Crystal; Symmetry; Method; Remark; Result
Ga2Zr5N3; R-3m; r²SCAN; -; cell volume (hexagonal axes, Z = 3) 458.1 Å³
Sr2W3O8; C2/m; PBEsol; -; "unit-cell volume (Z = 2) 342.9 Å³; volume per atom 13.19 Å³"
Tl3SbF6; No. 146; r²SCAN; -; "cell volume V (hexagonal axes, Z = 3) 597.0 Å³; volume per atom 19.90 Å³"
CdZn4O2Te3; No. 160; SevenNet-l3i5 (machine-learned potential); -; "cell volume (hexagonal axes) 694.8 Å³; number of formula units Z 3"
La3CuN3; P4/mmm; r2SCAN+SOC; -; unit cell volume (7 atoms) 124.1 Å³
SbCOI3; P4mm; r2SCAN+D4; -; "unit cell volume 225.9 Å³; number of atoms in the cell 6"
Cd2SbAs; P21/c; r2SCAN+rVV10; -; "conventional cell volume (16 atoms) 418.7 Å³; volume per atom 26.17 Å³"
Al3PSe3; No. 31; r²SCAN; -; "volume of the unit cell (14 atoms) 331.7 Å³; volume per atom 23.69 Å³"
SrZn2P; No. 119; PBEsol; -; "cell volume V 169.2 Å³; number of atoms in the cell 8"
Ta3Mo3N4; P4mm; r²SCAN; -; "unit cell volume 115.7 Å³; number of formula units Z 1; volume per atom 11.57 Å³"
Si4Sn3Ge; No. 215; PET-OMat-S (machine-learned potential); -; "volume of the conventional unit cell 211.0 Å³; number of formula units Z 1; volume per atom 26.38 Å³"
Y4TeSSe4; Cm; PET-MAD-S 1.6 (machine-learned potential); -; conventional cell volume (20 atoms) 584.4 Å³
Li2MnO3; No. 12; PBEsol; not the ground state; "cell volume V 276.5 Å³; number of atoms in the cell 24"
ScTaN2O; No. 65; PBE; -; "unit cell volume (20 atoms) 331.7 Å³; volume per atom 16.58 Å³"
double perovskite Ca2GaNbO6; -; r²SCAN; -; "volume of the conventional unit cell 229.4 Å³; number of formula units Z 2; volume per atom 11.47 Å³"
WC-type TaN; -; PET-OMAD-S (machine-learned potential); -; "unit cell volume 21.27 Å³; number of formula units Z 1"
CsErZnTe3; No. 63; optB88-vdW; -; "cell volume V (24 atoms) 855.1 Å³; volume per atom 35.63 Å³"
Ga2AlN3; No. 20; PBEsol; -; "unit cell volume 265.7 Å³; number of formula units Z 4; volume per atom 11.07 Å³"
CuCr4VSe8; No. 216; r²SCAN; -; unit cell volume (56 atoms) 1161 Å³
TiHfNbIr; No. 216; r²SCAN; -; "volume of the unit cell 269.2 Å³; number of formula units Z 4"
Mg2ZnCl6; No. 12; PBE+D3(BJ); -; "unit cell volume 390.6 Å³; number of formula units Z 2"
Cu2SiP2Cl2; Fmm2; PBE+D3(BJ); -; "unit cell volume 586.4 Å³; number of formula units Z 4"
Ba2SrLaRuZnO8; No. 38; HSE06; -; cell volume V (Z = 2) 411.8 Å³
TiMoNbO6; P-31c; r²SCAN; not the ground state; "volume of the conventional unit cell (18 atoms) 201.8 Å³; volume per atom 11.21 Å³"
BaTi6O12; No. 12; r2SCAN+U; -; "cell volume 918.8 Å³; number of atoms in the cell 76"
MgIr2Sn2; No. 129; PBEsol; -; "unit cell volume 201.1 Å³; number of formula units Z 2; volume per atom 20.11 Å³"
Mg2HgZnSe4; No. 121; PBEsol; -; "conventional cell volume 411.5 Å³; number of formula units Z 2"
InAs; -; BLYP; -; volume of the conventional unit cell (8 atoms) 251.8 Å³
KBe2TaO5; R3m; r²SCAN; -; volume of the conventional unit cell (hexagonal axes, Z = 6) 561.6 Å³
Pd; -; rev-vdW-DF2; -; "cell volume V (4 atoms) 60.59 Å³; volume per atom 15.15 Å³"
GaSiO3; P43212; r2SCAN+rVV10; -; "cell volume V (Z = 8) 599.6 Å³; volume per atom 14.99 Å³"
Nb2TcOs; No. 225; r²SCAN; -; volume of the unit cell (16 atoms) 255.7 Å³